Simulation summary

Compound, Symmetry, Functional, Result
LaFeGa3, Pm-3m, r²SCAN, mean Bader charge (La) 1.36 e; mean Bader charge (Fe) -0.38 e; mean Bader charge (Ga) -0.32 e
Ba4SbBr3, P2/c, r²SCAN+rVV10, mean Bader charge (Ba) 1.23 e; mean Bader charge (Sb) -1.95 e; mean Bader charge (Br) -0.99 e